DFT results

[r2SCAN] La2Au2Ga3 [C2/m]: states at the Fermi level per eV per atom of its element (La 5d) = 0.81, states at the Fermi level per eV per atom of its element (La 4f) = 0.10, states at the Fermi level per eV per atom of its element (Au 5d) = 0.11, states at the Fermi level per eV per atom of its element (Ga 4s) = 0.041, states at the Fermi level per eV per atom of its element (Ga 4p) = 0.49
[HSE06] PdCuBr4 [C2/m]: calculated band gap = 1.94 eV
[r2SCAN] Ac2CN2Se2 [C2/m]: electron effective mass = 1.30 m_e
[vdW-DF3-opt2] PbFeO(BO3) [Pnma]: spin moment of Fe = 3.38 μB
[r2SCAN] magnesium metavanadate [P-1], (100) facet: surface energy = 0.68 J/m2
[r2SCAN] Fe3V17Sb16 [P2]: magnetic moment = 0.00 μB/atom
[r2SCAN with HSE06 band edges] TaBa3NaO6 [R-3c], vacancy on the Ba sublattice (VBa): transition level above valence band (-1/-2) = 1.30 eV, transition level below conduction band (-1/-2) = 3.62 eV
[r2SCAN+rVV10] Bi3Sn2La [Pmc21]: formation energy = -0.36 eV/atom
[r2SCAN] PtIrLa [P-6m2]: colour CIELAB (L*) = 80, colour CIELAB (a*) = 2, colour CIELAB (b*) = 0.00, colour CIELAB (C*) = 2
[r2SCAN+rVV10] tetragonal molybdenum dioxide (001)/potassium iodide (100) (remark: this method failed a lab check: work of separation): work of separation = 0.71 J/m²
[HSE06] RhCu3 [I4/mmm], (100) surface, 3.7 Å film: work function = 4.58 eV
[GLLB-SC] CsRbGeCl4 [I4mm], +1% uniaxial strain along [110]: calculated smallest direct gap = 2.781 eV